Simulation summary

Crystal  Symmetry  Case  Method  Result
Au8Pd4Ba  I4/mmm, tetragonal  -  r2SCAN meta-GGA  quadrupole coupling size (Pd) 87.1 MHz; highest NQR line (Pd) 24.2 MHz
K2NaAlP2  Ibam  at 300 K  r²SCAN+rVV10  lattice thermal conductivity 3.0 W/(m K); isotopically pure lattice thermal conductivity 3.0 W/(m K); lattice thermal conductivity in 100 nm grains 2.2 W/(m K); lattice thermal diffusivity 2.0 mm²/s; isochoric heat capacity 1.54 MJ/(m³ K); heat capacity weighted anharmonic linewidth percent of frequency 1.7
CoWTaTi  F-43m, cubic  -  MACE-MPA-0 (machine-learned potential)  lowest optical phonon at the zone centre (negative if imaginary) 144.1 cm⁻¹
In2PdMg4  Cmmm, orthorhombic  -  r2SCAN meta-GGA  nearest neighbours (Mg–In) 2.83 Å; nearest neighbours (Mg–Pd) 2.86 Å
FeMnYP2  I-4m2, tetragonal  -  r2SCAN meta-GGA  elastic constant (C11) 236 GPa; elastic constant (C12) 54.8 GPa; elastic constant (C13) 61.5 GPa; elastic constant (C33) 86.0 GPa; elastic constant (C44) 86.5 GPa; elastic constant (C66) 92.4 GPa
MnGa2S4 (manganese gallium sulfide)  Pm, monoclinic  -  r2SCAN meta-GGA  mean Bader charge (Mn) 1.22 e; mean Bader charge (Ga) 1.31 e; mean Bader charge (S) -0.96 e
In3N2P  P3m1  -  r²SCAN+D4  computed band gap 0.00 eV
Zn3GeSb4  I-42m, tetragonal  neutral Zn-site vacancy (site 1 of 2), 32-atom cell  HSE06 hybrid DFT  density of states within about 0.4 eV of the Fermi level 0.396 states/eV per atom